We ran r²SCAN on VPd8Al2 [C2/m] and found that its field gradient Vzz (V) is -1.11 ×10²¹ V/m², its field gradient's asymmetry (V) is 0.68, its quadrupole coupling size (V) is 1.40 MHz, its highest NQR line (V) is 0.285 MHz, its field gradient Vzz (Al) is -1.05 ×10²¹ V/m² and its field gradient's asymmetry (Al) is 0.71.

We ran r²SCAN on SrMg2In [Cmcm] and found that its field gradient Vzz (In) is 6.05 ×10²¹ V/m², its field gradient's asymmetry (In) is 0.54, its quadrupole coupling size (In) is 113 MHz and its highest NQR line (In) is 18.4 MHz.